Calculated properties

Na5VO4F2 (No. 38)
functional: r²SCAN
hole eff. mass (b direction): 1.6 mₑ
hole mass parallel to the c-axis: 8.9 mₑ

Y2SiI2 (No. 166)
functional: r²SCAN+rVV10
basal-plane hole effective mass: 0.62 mₑ
hole mass parallel to the c-axis: 10 mₑ

CsAm(SO4)2 (No. 147)
functional: r²SCAN
basal-plane hole effective mass: 25 mₑ

Al2Se5 (No. 12)
functional: r²SCAN+rVV10
hole eff. mass (b direction): 0.58 mₑ
hole effective mass m_h* at 5° from the (001) normal: 0.84 mₑ
m_h* (5° from a): 2.0 mₑ

ZnSnSi2O6 (No. 15)
functional: r²SCAN
hole effective mass at 3 degrees from the crystallographic c direction: 2.2 mₑ
hole mass 3° off the bc-plane normal: 19 mₑ
hole eff. mass (b direction): 22 mₑ

CdReO4Cl (No. 12)
functional: r²SCAN
hole eff. mass (b direction): 3.3 mₑ
hole effective mass along a: 7.8 mₑ

K5NpO6 (No. 12)
functional: r²SCAN
m_h* (10° from a): 7.4 mₑ
hole eff. mass (b direction): 7.5 mₑ
hole effective mass m_h* at 10° from the (001) normal: 22 mₑ

Hg3SiS2F6 (No. 164)
functional: r²SCAN+rVV10
basal-plane hole effective mass: 3.1 mₑ
hole mass parallel to the c-axis: 13 mₑ

AgBIF4 (C2/m)
functional: r²SCAN+rVV10
hole mass parallel to the c-axis: 0.38 mₑ
hole effective mass perpendicular to the bc plane: 9.3 mₑ
hole eff. mass (b direction): 19 mₑ

Ca3CoN3 (No. 176)
functional: r²SCAN
basal-plane hole effective mass: 8.9 mₑ
hole mass parallel to the c-axis: 26 mₑ

K2CaCd2S4 (No. 12)
functional: r²SCAN+rVV10
hole effective mass at 2 degrees from the crystallographic c direction: 0.40 mₑ
hole eff. mass (b direction): 5.1 mₑ
hole mass 2° off the bc-plane normal: 5.7 mₑ

Nb2Se9 (P-1)
functional: r²SCAN+rVV10
hole effective mass m_h* at 40° from the (001) normal: 2.1 mₑ
m_h* (41° from a): 6.1 mₑ
effective mass of holes at 48° to the b-axis: 7.4 mₑ